{"compound": "Mg3Ir", "space_group": "P63cm", "method": "r2SCAN meta-GGA", "calculated SOC-corrected band gap [eV]": 0.00}
{"compound": "HoTl3", "space_group": "Pm-3m", "method": "r2SCAN meta-GGA", "plasma frequency [eV]": 6.63, "Fermi-surface rms average of v_F [×10⁵ m/s]": 9.75, "ρ_0λ product [×10⁻¹⁶ Ω m²]": 11.8}
{"compound": "C17H14Cl2N2O2", "space_group": "P-1", "method": "r2SCAN+rVV10", "hole eff. mass (15° from ab-plane normal) [m_e]": 0.50, "m_h* (15° from a) [m_e]": 1.9}
{"compound": "(H3O)(HF)F", "space_group": "P21/c", "method": "r2SCAN+rVV10", "shear modulus μ [GPa]": 8.8, "E [GPa]": 22.7, "Poisson's ratio": 0.29, "calculated density [g cm⁻³]": 1.82, "bulk modulus −V(∂P/∂V) [GPa]": 17.0, "universal anisotropic index": 0.81}
{"compound": "HgZnSe2", "space_group": "I-42d", "system": "pressure: 4.5 GPa", "method": "Stillinger-Weber (force field)", "lowest optical-branch frequency at the BZ center (negative for an imaginary mode) [1/cm]": 72.61}
{"compound": "KSrFeBr5", "space_group": "C2/c", "method": "HSE06 hybrid DFT", "magnitude of the largest Fe magnetic moment within atomic spheres [μ_B]": 3.56}
{"compound": "amorphous (SiO2)0.87(Y2O3)0.102(B2O3)0.028", "method": "r2SCAN+rVV10", "remark": "a learned potential made the glass", "average Born effective charge of B [e]": 2.16, "average Born effective charge of O [e]": -1.71, "average Born effective charge of Si [e]": 3.23, "average Born effective charge of Y [e]": 3.50}
{"compound": "MgAu2AgAl2", "space_group": "P-3m1", "method": "DFT (PBEsol)", "lowest optical-branch frequency at the BZ center (negative for an imaginary mode) [1/cm]": 60.66}